Q: What does DFT-r2SCAN give for VRh (Pm-3m)?
A: The cell volume V (Z = 1) is 27.84 Å³.

Task: estimate the MACE-MPA-0 (machine-learned potential) result for Fe2Ga (Cmmm, #65).
Answer: unit cell volume 77.41 Å³ and number of atoms in the cell 6